r²SCAN+U predicts that triclinic TiV3Sb2(PO4)6 (P1) has a width of the fully spin-polarized energy window below the VBM of 2.58 eV and a conduction band edge splitting ΔEc between spin channels of 0.87 eV.
DFT-r2SCAN predicts that Mn3Ir (P63/mmc) has a modulus of rigidity of 56 GPa.
DFT-r2SCAN gives triclinic Mg4Sb2O9 (P-1) a distance to the convex hull of 15 meV/atom, an atomization energy per atom of 4.86 eV per atom, a ρ of 4.94 g/cm³ and a formation energy with SOC of -2.355 eV per atom.
r²SCAN + spin-orbit coupling predicts that holes in LaPdScSe3 (P21/m) (remark: The undoped crystal's own electrons and holes change the coefficient by 10 μV/K or more up to 10²⁰ per cm³ at 300 K, up to 10²⁰ at 600 K and up to 10²⁰ at 900 K, and the second set's often at heavier doping and lower temperature too. Those values, of which some even have their sign reversed, hang on the overlap, and on giving electrons and holes the same relaxation time. r2SCAN can close a real gap. HSE06 gives these bands a gap of 0.21 eV) has a Seebeck coefficient (1e+18 cm⁻³ doping, 900 K) of -49 μV/K, a Seebeck coefficient (1e+19 cm⁻³ doping, 900 K) of -45 μV/K and a Seebeck coefficient (1e+21 cm⁻³ doping, 900 K) of 55 μV/K.
DFT-r2SCAN predicts that orthorhombic Ba8RhAu3 (C222) (remark: metallic, and in good metals electrons carry most of the heat) has a Pugh ratio (K/G) of 1.83, a longitudinal acoustic velocity of 2.17 km/s, a shear wave velocity of 1.22 km/s, an average sound velocity of 1.36 km/s, a Debye temp. of 111 K and a κL,min of 0.19 W/m-K.
DFT-r2SCAN predicts that monoclinic TiPt6Zn5 (C2/m) has an average QTAIM atomic volume of Ti of 8.8 Å^3, an average QTAIM atomic volume of Pt of 18.6 Å^3 and an average QTAIM atomic volume of Zn of 10.4 Å^3.
r²SCAN-L predicts that orthorhombic Rh2NiCuAl4 (Amm2) (pressurized to 10 GPa) has a DOS near EF (about ±0.2 eV) of 0.369 states/eV per atom.
DFT-PBEsol predicts that Ta2ZrTiN4 (Cmmm) (on the lattice of Hf2ZrTiN4) (remark: doubtful: the k-mesh, or the interpolation on it, may be too coarse) has a DOS near EF (about ±0.2 eV) of 0.400 states/eV per atom.